DFT results

Calculations on cubic Cu3AuTiSe4 (P-43m) with r2SCAN+rVV10 yield a volume per atom of 20.7 A^3/atom.